DFT results

DFT-r2SCAN predicts that MgCN2 (I-42d) has a K0 of 61 GPa. r2SCAN+rVV10 gives TaS₄ (#15) an rms vibrational amplitude of tantalum along a single axis at T = 298 K of 0.109 Å and an rms vibrational amplitude of sulfur along a single axis at T = 298 K of 0.131 Å. DFT-r2SCAN predicts that ZnCo3Fe8O16 (P-4m2) has an average volume per atom of 10.6 A^3/atom. DFT-r2SCAN gives V₆Ni₃Pt (#38) a D(E) averaged from about 0.4 eV below to about 0.4 eV above EF of 0.903 states/eV per atom. DFT-r2SCAN gives KGeH2 (P1) an electron band mass of 0.46 m_e. optB86b-vdW predicts that Ba₃Ir (#63) has a ρ of 6.27 g/cm³, an energy relative to competing phases of 29 meV/atom and a Fermi-level density of states of 0.84 per eV per atom. HSE06 + spin-orbit coupling gives Zn0.8125Cd0.1875S0.125Te0.875/Zn0.125Cd0.875Se on Zn0.125Cd0.875Se(001) a CBO (Zn₀.₁₂₅Cd₀.₈₇₅Se − Zn₀.₈₁₂₅Cd₀.₁₈₇₅S₀.₁₂₅Te₀.₈₇₅) of -1.039 eV, a VBO (Zn₀.₈₁₂₅Cd₀.₁₈₇₅S₀.₁₂₅Te₀.₈₇₅ − Zn₀.₁₂₅Cd₀.₈₇₅Se) of 0.755 eV, a calculated Eg(Zn₀.₈₁₂₅Cd₀.₁₈₇₅S₀.₁₂₅Te₀.₈₇₅) of 1.734 eV and a calculated Eg(Zn₀.₁₂₅Cd₀.₈₇₅Se) of 1.450 eV. r2SCAN+rVV10 predicts that Na₃Ce₂TiSe₆ (#12) has a valence band effective density of states Nv at 300 K of 1.4e+21 per cm³, a separation of the two highest valence bands in the VBM spin channel of 0.00 eV and an energy separation between the spin-up and spin-down valence-band maxima of 1.48 eV. DFT-r2SCAN gives LaCu9Cd2 (P63/mmc) a K0 of 113 GPa. DFT-HSE06 predicts that Rb₃KCu₂P₂ (#6) has a calculated smallest direct gap of 1.889 eV. DFT-r2SCAN gives ScSe₂ (#12) (evaluated at temperature T = 300 K) a median phonon group velocity (heat-carrying modes, minimum-κ direction) of 1.5 km s⁻¹ and a median relaxation time of heat-carrying phonons along the lowest-κ direction of 35 ps. DFT-HSE06 predicts that Be6ZnC2N2 (R-3m) has a calculated smallest direct band-gap energy Eg,dir of 3.84 eV. DFT-r2SCAN predicts that Ta₂VCo₉ (#123) has a Drude plasma frequency of 3.55 eV, a √⟨v_F²⟩ of 3.18 ×10⁵ m/s, a ρ0 × λ of 14.4 ×10⁻¹⁶ Ω m², a lowest plasma frequency ωp of 2.86 eV, a maximum plasma frequency of 3.85 eV and a resistivity–mean free path product along the best axis of 11.6 ×10⁻¹⁶ Ω m². r2SCAN+U gives Y₂CuPdO₆ (#14) a mean Y Bader volume of 11.9 Å³, a mean Cu Bader volume of 8.5 Å³, a mean Pd Bader volume of 10.7 Å³ and a mean O Bader volume of 11.8 Å³. r2SCAN + spin-orbit coupling gives Mn4Fe2Ga3 (P-3m1) a spin magnetisation of 1.81 T. DFT-HSE06 predicts that Sn in place of Si at the interface of NiSi(212) on Si(001) (1.69×10¹⁴ per cm²) (remark: the contact is strongly strained; an idealized interface; the same calculation in r2SCAN failed its lab check) has an energy difference ΔE for Si-site substitution in bulk-like Si, measured from the main interface site of 0.53 eV, an E_rel (substitutional, Si atomic layer 3, main interface site = 0) of 0.20 eV, a solute energy relative to the main interface site (Si site, second atomic layer on the Si side) of 0.03 eV, a site energy w.r.t. the main interface site (substitutional, 1st Si atomic layer) of 0.00 eV and an energy change on moving the impurity from the main interface site to the Si site in the bulk of NiSi of 0.87 eV.